With AM05, we obtain for W₂Mo [Cmmm, #65] a unit cell volume of 184.5 Å³ and a number of formula units Z of 4.
Calculations on MgHg₄S₅ [I4̄, #82] with r2SCAN+rVV10 yield a unit cell volume (20 atoms) of 498.2 Å³.
Calculations on Na₂PdS₂ [Cmc2₁, #36] with HSE06 hybrid DFT yield a unit cell volume (20 atoms) of 401.6 Å³.
With r2SCAN+rVV10, we obtain for Bi₂OF₄ [C2/c, #15] a unit cell volume (28 atoms) of 382.8 Å³.
With r2SCAN meta-GGA, we obtain for Cu₂HgSnSe₃S [Cm, #8] a unit cell volume (16 atoms) of 380.8 Å³.
Calculations on Ag₃CuCl₄ [I4̄2m, #121] with r2SCAN+rVV10 yield a unit cell volume of 331.4 Å³, a number of atoms in the cell of 16 and a volume per atom of 20.71 Å³.
With DFT (PBEsol), we obtain for GaAl₂N₂P [Cm, #8] a unit cell volume (Z = 2) of 160.6 Å³.
Calculations on cubic LaAlO₃ with r2SCAN meta-GGA yield a unit cell volume (Z = 1) of 54.31 Å³.